First-principles data

## SrCaAl4Po8 (P422)
PET-MAD-S 1.6 (machine-learned potential) results
volume of the conventional unit cell: 495.6 Å³
number of formula units Z: 1
volume per atom: 35.40 Å³

## hexagonal potassium bismuthide (P63/mmc, No. 194)
GGA-PBEsol results
volume of the conventional unit cell: 352.7 Å³
number of atoms in the cell: 8